Simulation summary

formula & symmetry & theory & result \\
\hline
BeMgSnSiP4 & No. 82 & r²SCAN & volume of the unit cell 328.6 Å³; number of atoms in the cell 16 \\
AlSe2 & P-1 & rVV10 & unit-cell volume (Z = 2) 159.1 Å³ \\
La8Ni2Sb5 & I-4 & r²SCAN & unit cell volume 924.0 Å³; number of atoms in the cell 30; volume per atom 30.80 Å³ \\
Pb3Si3N8 & No. 146 & SevenNet-l3i5 (machine-learned potential) & cell volume (hexagonal axes, Z = 3) 555.4 Å³ \\
spinel dilithium molybdate & - & LAK & cell volume V 602.2 Å³; number of formula units Z 8 \\
ordered Mg0.5CdHg0.5CuO3 & No. 8 & GGA-PBEsol & cell volume (24 atoms) 328.4 Å³ \\
inverse spinel Mg2SnO4 & Imma & r²SCAN & unit cell volume (28 atoms) 323.1 Å³; volume per atom 11.54 Å³ \\
Li2La4AgAuO4Se4 & I-42m & MACE-MPA-0 (machine-learned potential) & conventional cell volume 625.2 Å³; number of atoms in the cell 32 \\
K2ZrO2(O2) & No. 60 & r²SCAN & unit-cell volume 464.0 Å³; number of formula units Z 4; volume per atom 16.57 Å³ \\
TaMnRh6 & No. 123 & BEEF-vdW & unit cell volume 116.6 Å³; number of atoms in the cell 8 \\
Rb2KNb3O9 & No. 156 & HSE & unit cell volume 201.6 Å³; number of formula units Z 1; volume per atom 13.44 Å³ \\
YPdAs & Pnma & r2SCAN+rVV10 & conventional cell volume 228.0 Å³; number of atoms in the cell 12 \\
ZB indium(III) phosphide & - & PBEsol+D3(BJ) & unit cell volume (Z = 4) 201.4 Å³; volume per atom 25.17 Å³ \\
WPt & No. 166 & SevenNet-l3i5 (machine-learned potential) & conventional cell volume (hexagonal axes, Z = 3) 94.88 Å³; volume per atom 15.81 Å³ \\
CuCd2InS4 & I-4 & r2SCAN+rVV10 & cell volume V 366.4 Å³; number of formula units Z 2 \\
ordered Sb2Se0.5Te2.5 & No. 8 & PET-OMat-S (machine-learned potential) & unit cell volume 688.8 Å³; number of atoms in the cell 20 \\
Cd3HgS3Se & P3m1 & Stillinger-Weber (force field) & cell volume V 205.0 Å³; number of atoms in the cell 8 \\
Sm6NpO12 & No. 148 & r²SCAN & unit cell volume (hexagonal axes) 856.7 Å³; number of atoms in the cell 57 \\
LaPt4 & No. 139 & GGA-PBEsol & cell volume 186.3 Å³; number of formula units Z 2; volume per atom 18.63 Å³ \\
D03 TaW3 & - & r²SCAN & cell volume V 260.8 Å³; number of atoms in the cell 16 \\
CTGS (catangasite) & - & vdW-DF2 & cell volume 304.1 Å³; number of formula units Z 1; volume per atom 13.22 Å³ \\
LaIr2Si2 & No. 129 & PET-OMat-S (machine-learned potential) & unit cell volume (10 atoms) 177.9 Å³ \\
LaYAl2O6 & No. 123 & GGA-PBE & unit cell volume 106.5 Å³; number of atoms in the cell 10 \\
PbTiTe3 & No. 160 & rev-vdW-DF2 & unit cell volume (hexagonal axes) 452.4 Å³; number of atoms in the cell 15; volume per atom 30.16 Å³ \\